DFT results

Ru1 Si2 (space group #64)
functional: r2SCAN
strongest infrared line wavenumber: 283 cm^-1
band strength A of the most intense IR absorption: 992 km/mol
infrared intensity sum: 3786 km/mol
highest LO frequency of the IR-active modes: 474 cm^-1

Cu1 Pd1 Zr2 (space group #123)
functional: PET-OMAD-S (machine-learned potential)
compression modulus: 127 GPa

chalcopyrite LiGaTe2
functional: perturbation theory (r2SCAN)
electronic relative permittivity ε_el provided to AMSET: 6.7

Na2Be2Si3O9 (space group Pnma)
functional: r2SCAN + spin-orbit coupling
bandgap (r2SCAN, SOC included): 5.32 eV

Sn1 Ta2 Te4 (space group #44)
functional: PET-OMat-S (machine-learned potential)
lowest ω_opt(Γ) (< 0 if imaginary): 20.05 cm^-1

cubic LaAlO3(110) covered by CdZnTe2(100) [zincblende (110)]
functional: r2SCAN+rVV10 with HSE06 band edges
valence band lineup (CdZnTe2 measured from LaAlO3): 2.66 eV
conduction band lineup (CdZnTe2 measured from LaAlO3): -0.67 eV

Y3Mg3PdZn2 (space group P-62m)
functional: r2SCAN
compression modulus: 63 GPa

Ag1 Ca2 O6 Te1 (space group #1)
functional: HSE06
maximum magnitude of the atomic-sphere moment μ(Ag): 0.50 μ_B
maximum magnitude of the atomic-sphere moment μ(O): 0.13 μ_B

Ag1 Cl8 Na3 Tl3 (space group #12)
functional: r2SCAN+rVV10
paramagnetic Curie temperature θ_p: -24 K

Al1 In1 P1 Sb1 (space group #11), (001)-oriented surface, 9.7 Å thick film
functional: PBEsol
DOS near E_F (about ±0.2 eV): 0.444 states/eV per atom

HgCdTeS (space group R3m)
functional: HSE06+D3
theoretical band gap E_g: 0.4 eV

Bi2 Ir1 O8 Pt1 (space group #10)
functional: r2SCAN
principal component of the electric field gradient at the bismuth site: 9.71 ×10²¹ V/m²
Bi-site field-gradient asymmetry parameter: 0.63
magnitude of the Bi quadrupole coupling constant: 99.0 MHz
highest pure quadrupole resonance frequency of bismuth: 16.0 MHz

NbMoS3 (space group P21/m)
functional: r2SCAN
resistivity–mean free path product along the worst axis: 288 ×10⁻¹⁶ Ω m²

Cl2 O2 U1 (space group #62), Cl(i) defect
functional: HSE06
remark: further charges may be stable
transition level ε(1+/3+) measured from the VBM: 0.20 eV
transition level ε(1+/3+) measured down from the CBM: 3.23 eV
transition level ε(0/1+) measured from the VBM: 2.06 eV
transition level ε(0/1+) measured down from the CBM: 1.38 eV
transition level ε(1-/0) measured from the VBM: 2.11 eV
transition level ε(1-/0) measured down from the CBM: 1.32 eV

Er1 Se2 Tl1 (space group #166)
functional: r2SCAN+rVV10 and r2SCAN
Froehlich coupling parameter of the electron polaron: 2.26
binding energy of the electron polaron: 46 meV
electron polaron mass: 1.4 m_0
Fröhlich coupling constant α for holes: 1.23
hole polaron stabilization energy: 25 meV
effective mass of the hole polaron: 0.33 m_0

Bi2 Cl1 Nd1 O4 (space group #123), absolute temperature 300 K
functional: r2SCAN
phonon thermal conductivity: 5.7 W/(m K)
monoisotopic lattice thermal conductivity: 5.7 W/(m K)
lattice thermal conductivity at a grain size of 100 nm: 4.4 W/(m K)
lattice thermal diffusivity (D_lat): 2.8 mm²/s
volumetric specific heat at constant volume: 2.04 MJ/(m³ K)
heat-capacity-weighted phonon–phonon linewidth in per cent of frequency: 3.1

Y4C7 (space group P21/c), (001) surface, ending in Y over 2 C
functional: r2SCAN
outward relaxation of surface Y atoms relative to the slab center: -0.19 Å

A15 Nb3Au, -1.2% (001) biaxial strain
functional: BEEF-vdW
theoretical band gap E_g: 0.0 eV
experiment: unstrained Nb3Au (A15, Pm-3n): band gap = 0 eV (a metal, no gap)

F2 O6 P2 Sn1 (space group #147), 2D sheet, 2 ML
functional: LDA
cleaving energy: 0.3 J m-2

Cr1 Cs1 F6 Mg1 (space group #149)
functional: r2SCAN+U
μ_Cr: 2.42 μ_B

C2 Nb2 Zr1 (space group #71)
functional: HSE06
lowest ω_opt(Γ) (< 0 if imaginary): 174.9 cm^-1

Lu6 Zn23 (space group #225)
functional: r2SCAN
reflectivity at 450 nm: 60 %
reflectivity at 550 nm: 62 %
reflectivity at 633 nm: 62 %
reflectivity at 650 nm: 63 %

Cr1 I6 Tl4 (space group #66)
functional: r2SCAN+U+rVV10 shifted to the HSE06 gap
refractive index along the a axis at 589 nm: 2.48
real part of the refractive index for E ∥ b at 589 nm: 2.43
c-axis refractive index at 589 nm: 2.46

B1 Mg8 Pt4 (space group #227)
functional: r2SCAN
Mg RMS displacement per axis at 0 K: 0.060 Å
Pt RMS displacement per axis at 0 K: 0.034 Å
B RMS displacement per axis at 0 K: 0.063 Å